Computed values

Zr₄HfCN₄ (space group R3m)
functional: GGA-PBEsol
conventional cell volume (hexagonal axes, 30 atoms): 357.5 Å³

hafnium zirconium sulfide (HfZr₇S₄) (space group Cm)
functional: GGA-PBEsol
conventional cell volume: 471.1 Å³
number of atoms in the cell: 24

VCrP (space group P-31m)
functional: HSE
conventional cell volume (18 atoms): 247.7 Å³
volume per atom: 13.76 Å³

Pd3PtSe4S4 (space group P-1)
functional: GGA-PBEsol
conventional cell volume (12 atoms): 242.4 Å³